* Tm10S19 in P42/n: r²SCAN mean atoms-in-molecules (AIM) charge on Tm 1.97 e, mean atoms-in-molecules (AIM) charge on S -1.04 e
* Ca4Bi2S in I4_1/acd: r2SCAN+rVV10 mean atoms-in-molecules (AIM) charge on Ca 1.42 e, mean atoms-in-molecules (AIM) charge on Bi -2.04 e, mean atoms-in-molecules (AIM) charge on S -1.60 e
* SrLaAsTe in R3m: r2SCAN+rVV10 mean atoms-in-molecules (AIM) charge on Sr 1.45 e, mean atoms-in-molecules (AIM) charge on La 1.70 e, mean atoms-in-molecules (AIM) charge on As -1.80 e, mean atoms-in-molecules (AIM) charge on Te -1.36 e
* MnIn2AlS6 in C2/c: r²SCAN mean atoms-in-molecules (AIM) charge on Mn 1.36 e, mean atoms-in-molecules (AIM) charge on In 1.38 e, mean atoms-in-molecules (AIM) charge on Al 2.37 e, mean atoms-in-molecules (AIM) charge on S -1.08 e
* Li3BiS3 in R-3: r²SCAN mean atoms-in-molecules (AIM) charge on Li 0.89 e, mean atoms-in-molecules (AIM) charge on Bi 1.39 e, mean atoms-in-molecules (AIM) charge on S -1.35 e
* Ac3AuO6 in P2/m: r²SCAN mean atoms-in-molecules (AIM) charge on Au 1.04 e, mean atoms-in-molecules (AIM) charge on Ac 2.25 e, mean atoms-in-molecules (AIM) charge on O -1.30 e
* Sr2Pt4GaSn3 in P-4m2: r²SCAN mean atoms-in-molecules (AIM) charge on Sr 1.45 e, mean atoms-in-molecules (AIM) charge on Pt -1.25 e, mean atoms-in-molecules (AIM) charge on Ga 0.44 e, mean atoms-in-molecules (AIM) charge on Sn 0.55 e
* YMgSn in P-62m: r²SCAN mean atoms-in-molecules (AIM) charge on Y 1.47 e, mean atoms-in-molecules (AIM) charge on Mg 1.41 e, mean atoms-in-molecules (AIM) charge on Sn -2.88 e
* UPtIn in P-62m: r²SCAN mean atoms-in-molecules (AIM) charge on U 1.52 e, mean atoms-in-molecules (AIM) charge on Pt -1.68 e, mean atoms-in-molecules (AIM) charge on In 0.16 e
* Pd5Cu4Ag in P4/mmm: r²SCAN mean atoms-in-molecules (AIM) charge on Pd -0.23 e, mean atoms-in-molecules (AIM) charge on Cu 0.26 e, mean atoms-in-molecules (AIM) charge on Ag 0.11 e
* SrGeN2 in I-42d: r²SCAN mean atoms-in-molecules (AIM) charge on Sr 1.50 e, mean atoms-in-molecules (AIM) charge on Ge 1.98 e, mean atoms-in-molecules (AIM) charge on N -1.74 e
* Pt3AuAs8 in R-3: r²SCAN mean atoms-in-molecules (AIM) charge on Pt -0.34 e, mean atoms-in-molecules (AIM) charge on Au -0.25 e, mean atoms-in-molecules (AIM) charge on As 0.16 e